DFT results

With PET-MAD-S 1.6 (machine-learned potential), we obtain for AlGa2Sc3N6 [C2/m, No. 12] a cell volume (24 atoms) of 245.4 Å³ and a volume per atom of 10.22 Å³.

Calculations on Nb2TaMo [Cmm2] with MACE-MPA-0 (machine-learned potential) yield a unit-cell volume (8 atoms) of 140.9 Å³.

Calculations on RuPdSbTe3 [P2_1, No. 4] with r2SCAN+rVV10 yield a volume of the conventional unit cell (Z = 2) of 275.8 Å³ and a volume per atom of 22.98 Å³.

Calculations on AuPd5 [C2/m, No. 12] with MACE-MPA-0 (machine-learned potential) yield a unit cell volume of 191.3 Å³ and a number of atoms in the cell of 12.

With PET-OMat-S (machine-learned potential), we obtain for InZrHf [P4/nmm, No. 129] a unit cell volume (6 atoms) of 140.5 Å³.

Calculations on AlMgCo2 [I4/mmm, No. 139] with MS0 yield a unit-cell volume (Z = 2) of 96.85 Å³.

With hybrid DFT (HSE06), we obtain for SnGaZn2Ba [I4mm, No. 107] a unit cell volume of 241.6 Å³, a number of formula units Z of 2 and a volume per atom of 24.16 Å³.

With DFT (r2SCAN), we obtain for V4CsC4 [Cmmm, No. 65] a cell volume (Z = 2) of 271.6 Å³.

With hybrid DFT (HSE06), we obtain for Bi3YO6 [Ia-3, No. 206] a cell volume V of 1312 Å³ and a number of formula units Z of 8.

With DFT (LDA), we obtain for MoCr [Fd-3m, No. 227] a volume of the unit cell of 208.1 Å³ and a number of formula units Z of 8.

Calculations on Ge2STe [Cm, No. 8] with DFT-PBEsol yield a conventional cell volume of 180.8 Å³, a number of formula units Z of 2 and a volume per atom of 22.60 Å³.

Calculations on ordered In0.25Ga0.75Te [P2/m, No. 10] with r2SCAN+rVV10 yield a volume of the unit cell of 520.2 Å³ and a number of atoms in the cell of 16.

With MACE-MPA-0 (machine-learned potential), we obtain for Zr3Pb2SrO9 [Amm2, No. 38] a cell volume V of 453.8 Å³, a number of formula units Z of 2 and a volume per atom of 15.13 Å³.

With DFT-PBEsol, we obtain for SnHf2Sr3O9 [P-3m1, No. 164] a unit-cell volume (15 atoms) of 204.3 Å³ and a volume per atom of 13.62 Å³.

Calculations on Co2RbP2 [I4/mmm, No. 139] with DFT (r2SCAN) yield a volume of the unit cell (10 atoms) of 184.9 Å³.

With r2SCAN+rVV10, we obtain for Zr4RbCl5 [P2/c, No. 13] a conventional cell volume (20 atoms) of 498.4 Å³.

Calculations on InCaSr2O [P4/mmm, No. 123] with r2SCAN+rVV10 yield a unit cell volume (5 atoms) of 130.6 Å³ and a volume per atom of 26.12 Å³.

Calculations on GaCa2Se4 [P2_1/c, No. 14] with DFT (r2SCAN) yield a unit cell volume (Z = 8) of 1453 Å³.

Calculations on InSbS3 [C2/m, No. 12] with rVV10 yield a unit cell volume (20 atoms) of 506.2 Å³.

With r2SCAN+rVV10, we obtain for C21H15BrN2S [P-1, No. 2] a unit cell volume of 836.8 Å³ and a number of atoms in the cell of 80.

Calculations on Ti2MoPt [P4/mmm] with DFT (r2SCAN) yield a unit cell volume of 62.36 Å³, a number of formula units Z of 1 and a volume per atom of 15.59 Å³.

With DFT (r2SCAN), we obtain for Bi3LaGe3Se3S9 [Cc, No. 9] a cell volume of 1917 Å³ and a number of atoms in the cell of 76.

Calculations on Zr2HfNb2N5 [R3m] with WC yield a cell volume (hexagonal axes, Z = 3) of 338.8 Å³.

Calculations on Al2B4As3PSb2 [Cm, No. 8] with DFT-PBEsol yield a conventional cell volume of 424.3 Å³ and a number of atoms in the cell of 24.

Calculations on Ag3Sc2 [I4/mmm, No. 139] with rev-vdW-DF2 yield a unit cell volume of 190.1 Å³ and a number of formula units Z of 2.

With SCAN+rVV10, we obtain for ZnCdSe4 [P21/c] a unit cell volume of 269.3 Å³ and a number of formula units Z of 2.

Calculations on Al4Pt [I4/m, No. 87] with MACE-MPA-0 (machine-learned potential) yield a cell volume of 155.1 Å³ and a number of atoms in the cell of 10.

Calculations on Pb7MgSe8 [C2/m, No. 12] with DFT (r2SCAN) yield a volume of the unit cell (32 atoms) of 909.4 Å³.

With r2SCAN+rVV10, we obtain for SrBa2Na4As4 [Immm, No. 71] a unit cell volume of 585.9 Å³, a number of atoms in the cell of 22 and a volume per atom of 26.63 Å³.

Calculations on BiIn2 [P6_3/mmc, No. 194] with r2SCAN+SOC yield a volume of the unit cell (6 atoms) of 175.5 Å³.

With rev-vdW-DF2, we obtain for WNbS4 [Cm, No. 8] a unit cell volume of 220.8 Å³ and a number of formula units Z of 2.

Calculations on rubidium auride [Pm-3m, No. 221] with DFT (r2SCAN) yield a cell volume of 68.94 Å³ and a number of atoms in the cell of 2.